Simulation summary

1. ZrS₃ monolayer on a Tl(0001) electrode: r²SCAN+rVV10 ideal work of separation (unrelaxed) 0.470 J m⁻², height of the monolayer above the substrate surface 3.13 angstrom, contact work function 3.60 eV, sheet-induced vacuum level shift 1.10 eV
2. monolayer WSi2N4 on In(001): r²SCAN+rVV10 ideal work of separation (unrelaxed) 0.293 J m⁻², height of the monolayer above the substrate surface 3.559 angstrom, contact work function 4.052 eV, sheet-induced vacuum level shift -0.308 eV
3. WSe₂ monolayer on a Co(0001) electrode: r²SCAN+rVV10 ideal work of separation (unrelaxed) 1.02 J m⁻², height of the monolayer above the substrate surface 2.44 angstrom, contact work function 5.02 eV, sheet-induced vacuum level shift -0.825 eV
4. HfSe₂ monolayer on an Au(100) electrode: r²SCAN+rVV10 ideal work of separation (unrelaxed) 0.651 J m⁻², height of the monolayer above the substrate surface 2.697 angstrom, contact work function 5.161 eV, sheet-induced vacuum level shift -0.221 eV
5. WS₂ monolayer on a Ru(101̄0) electrode: r²SCAN+rVV10 ideal work of separation (unrelaxed) 1.644 J m⁻², height of the monolayer above the substrate surface 2.231 angstrom, contact work function 4.829 eV, sheet-induced vacuum level shift -0.143 eV
6. ZrSe₃ monolayer on a Td-WTe₂ electrode: r²SCAN+rVV10 ideal work of separation (unrelaxed) 0.272 J m⁻², height of the monolayer above the substrate surface 3.439 angstrom, contact work function 4.709 eV, sheet-induced vacuum level shift 0.200 eV
7. monolayer WSe2 on Ni(100): r²SCAN+rVV10 ideal work of separation (unrelaxed) 1.232 J m⁻², height of the monolayer above the substrate surface 2.227 angstrom, contact work function 5.077 eV, sheet-induced vacuum level shift -0.787 eV
8. Bi₂Se₃ monolayer on a Td-WTe₂ electrode: r²SCAN+rVV10 ideal work of separation (unrelaxed) 0.268 J m⁻², height of the monolayer above the substrate surface 3.214 angstrom, contact work function 4.742 eV, sheet-induced vacuum level shift 0.199 eV
9. SnS₂ monolayer on a Ru(101̄1) electrode: r²SCAN+rVV10 (remark: the sheet didn't stay whole) ideal work of separation (unrelaxed) 7.33 J m⁻², height of the monolayer above the substrate surface 1.47 angstrom, contact work function 5.06 eV, sheet-induced vacuum level shift 0.817 eV
10. TiS₃ monolayer on a 1T-TaS₂ electrode: r²SCAN+rVV10 ideal work of separation (unrelaxed) 0.301 J m⁻², height of the monolayer above the substrate surface 3.276 angstrom, contact work function 5.201 eV
11. SnS monolayer on a Ta₂Se electrode: r²SCAN+rVV10 ideal work of separation (unrelaxed) 0.348 J m⁻², height of the monolayer above the substrate surface 3.23 angstrom, contact work function 3.78 eV, sheet-induced vacuum level shift 0.104 eV
12. InSe monolayer on a Rh(111) electrode: r²SCAN+rVV10 ideal work of separation (unrelaxed) 1.20 J m⁻², height of the monolayer above the substrate surface 2.26 angstrom, contact work function 5.24 eV, sheet-induced vacuum level shift -0.623 eV
13. ZrS₂ monolayer on a HfTe₂ electrode: r²SCAN+rVV10 ideal work of separation (unrelaxed) 0.238 J m⁻², height of the monolayer above the substrate surface 3.46 angstrom, contact work function 4.89 eV, sheet-induced vacuum level shift 0.432 eV
14. ZrSe₃ monolayer on a NiTe₂ electrode: r²SCAN+rVV10 ideal work of separation (unrelaxed) 0.310 J m⁻², height of the monolayer above the substrate surface 3.424 angstrom, contact work function 4.640 eV, sheet-induced vacuum level shift 0.366 eV
15. GeSe monolayer on a TiTe₂ electrode: r²SCAN+rVV10 ideal work of separation (unrelaxed) 0.331 J m⁻², height of the monolayer above the substrate surface 3.41 angstrom, contact work function 5.01 eV, sheet-induced vacuum level shift -0.0912 eV